Calculated properties

| formula | symmetry | system | theory | remark | result |
|---|---|---|---|---|---|
| LaAlTe2 | Pm | -3.6% uniaxial strain along [001] | PBEsol | - | minimum optical phonon frequency ω_min at the Γ point (imaginary modes negative) 76.13 cm⁻¹ |
| monoclinic Tl3PmTb2S6 | #12 | - | r2SCAN+rVV10 | - | effective mass of holes along c* 0.21 m0; hole effective mass along [010] 0.56 m0; effective hole mass parallel to a 0.56 m0 |
| monoclinic Ba2SmMgN3 | #7 | - | r2SCAN | 4f levels left out | computed minimum direct energy gap 1.94 eV |
| monoclinic AcMnGeO5 | #15 | - | r2SCAN+U | - | energy above hull (E_hull) 0.0 meV/atom; mass per unit volume 6.78 g/cc; ΔEf with SOC -2.642 eV/atom |
| monoclinic Zr8NbBi2 | #12 | - | r2SCAN | - | interband imaginary permittivity ε″ at 0.5 eV 78; interband imaginary permittivity ε″ at 0.75 eV 59; interband imaginary permittivity ε″ at 1 eV 46; interband imaginary permittivity ε″ at 1.25 eV 39; interband imaginary permittivity ε″ at 1.5 eV 31; interband imaginary permittivity ε″ at 2 eV 24 |
| InGaAl4N3P3 | Cm | - | r2SCAN0+SOC | - | computed minimum direct energy gap 2.154 eV |
| V2MoAu | P4/mmm | on the lattice of Ti2MoAu | PBEsol | - | D(E) averaged from about 0.2 eV below to about 0.2 eV above EF 1.209 states/eV per atom; Fermi velocity averaged over the Fermi surface 2.497 10⁵ m/s; ħω_p (directional average) 4.221 eV; in-plane Drude plasma frequency 4.207 eV; intraband plasma frequency ωp (E ∥ c) 4.249 eV; bulk resistivity × MFP, directional mean 8.527 10⁻¹⁶ Ω m² |
| monoclinic CsNaMnCl4 | #11 | - | HSE06 | - | maximum absolute site-projected moment within Mn spheres 4.30 μ_B |
| MgHg5SeTe5 | P3m1 | - | r2SCAN | - | reflectance R at λ = 589 nm 37.50 %; refractive index at a wavelength of 589 nm 3.522; extinction coefficient at 589 nm 1.446; refractive index at a wavelength of 193 nm 1.707; extinction coefficient at 193 nm 2.121 |
| rhombohedral YHfPd6(0001) surface | #166 | - | r2SCAN | - | work function 4.07 eV |
| Sr2Au2Zn | C2/m | - | r2SCAN | - | average Bader volume of Sr 20.7 Å3; average Bader volume of Au 35.1 Å3; average Bader volume of Zn 19.7 Å3 |
| monoclinic LaCe2Sn3Bi6 | #12 | under uniaxial strain of +3% in the [010] direction | HISS | - | D(E) averaged from about 0.4 eV below to about 0.4 eV above EF 0.702 states/eV per atom |